Calculated properties

r²SCAN+U predicts that Cs2UI6 in Fm-3m has a cell volume V of 1759 Å³, a number of atoms in the cell of 36 and a volume per atom of 48.86 Å³.

r2SCAN predicts that tetragonal Au2CuP in P4/mmm has a cell volume V (4 atoms) of 62.47 Å³.